Computed values

Compound & Space group & Method & Remark & Result \\
\hline
La$_4$PtTe$_3$ & Cmmm, orthorhombic & r2SCAN & - & conventional cell volume (16 atoms) 529.8 Å³ \\
CoPtAuAgSn$_4$ & Cm, monoclinic & PBEsol & - & conventional cell volume (16 atoms) 321.8 Å³ \\
ZnSeO$_3$ (zinc selenite) & Pbca, orthorhombic & AM05 & - & conventional cell volume 556.4 Å³; number of formula units Z 8; volume per atom 13.91 Å³ \\
NiAu2Ag & Cm & r2SCAN & - & conventional cell volume (16 atoms) 252.2 Å³ \\
ordered Cd$_{0.25}$Hg$_{0.75}$Te & R3m, rhombohedral & HSE06 & - & conventional cell volume (hexagonal axes, 24 atoms) 847.3 Å³ \\
YFeSi$_2$ & Cmcm, orthorhombic & r2SCAN & - & conventional cell volume 268.2 Å³; number of formula units Z 4 \\
Lu$_3$C$_2$ & P$\bar{3}$m1, trigonal & HSE06 & - & conventional cell volume (5 atoms) 98.18 Å³; volume per atom 19.64 Å³ \\
LaRh$_2$As & Pnma, orthorhombic & r²SCAN+rVV10 & - & conventional cell volume 296.0 Å³; number of formula units Z 4 \\
MgScPtZn & F-43m & HSE06 & - & conventional cell volume 274.2 Å³; number of formula units Z 4 \\
K$_2$Nb$_3$SbO$_{11}$ & C2/c, monoclinic & r2SCAN & - & conventional cell volume (68 atoms) 841.2 Å³ \\
K$_2$Si$_2$O$_5$ (potassium disilicate) & Cc, monoclinic & RPBE & it relaxed far from the starting structure & conventional cell volume 1824 Å³; number of formula units Z 12; volume per atom 16.89 Å³ \\
HgGaSn$_2$O$_6$ & R3, rhombohedral & CHGNet 0.3.0 (machine-learned potential) & - & conventional cell volume (hexagonal axes, Z = 3) 381.7 Å³ \\
Bi$_2$S$_3$ (bismuth(III) sulfide) & R$\bar{3}$m, rhombohedral & PET-OMat-S (machine-learned potential) & - & conventional cell volume (hexagonal axes) 363.1 Å³; number of formula units Z 3; volume per atom 24.21 Å³ \\
CsRbAu$_2$Cl$_2$F$_4$ & Cm, monoclinic & HSEsol+SOC & - & conventional cell volume 516.3 Å³; number of formula units Z 2 \\
GeSi$_2$O$_6$ & C222, orthorhombic & PBE & - & conventional cell volume (18 atoms) 272.0 Å³ \\
Y$_8$Bi$_2$TeS$_5$ & Immm, orthorhombic & SevenNet-0 (machine-learned potential) & - & conventional cell volume 797.7 Å³; number of atoms in the cell 32 \\
NaBa$_2$ReH$_6$ & Fm$\bar{3}$m, cubic & r2SCAN & - & conventional cell volume (40 atoms) 547.6 Å³ \\
LiGaO$_2$ (lithium gallium oxide) & I4$_1$/amd, tetragonal & PET-OMat-S (machine-learned potential) & - & conventional cell volume (16 atoms) 144.8 Å³; volume per atom 9.048 Å³ \\
PbGaF$_5$ & I4/m, tetragonal & r2SCAN & - & conventional cell volume 1552 Å³; number of atoms in the cell 112 \\
CsAs$_4$O$_6$F & P1, triclinic & rev-vdW-DF2 & - & conventional cell volume 226.0 Å³; number of formula units Z 1 \\
Sn$_2$GeSi$_5$ & P$\bar{4}$2m, tetragonal & SevenNet-0 (machine-learned potential) & - & conventional cell volume 190.4 Å³; number of formula units Z 1 \\
TlNbO4 & P2/c & r²SCAN+rVV10 & - & conventional cell volume 152.3 Å³; number of atoms in the cell 12; volume per atom 12.69 Å³ \\
CaZn2As2 & P-3m1 & LDA & - & conventional cell volume 97.96 Å³; number of formula units Z 1 \\
HgPuO$_2$(TeO$_3$)$_2$ & C2/m, monoclinic & r²SCAN+rVV10 & - & conventional cell volume 375.4 Å³; number of atoms in the cell 24 \\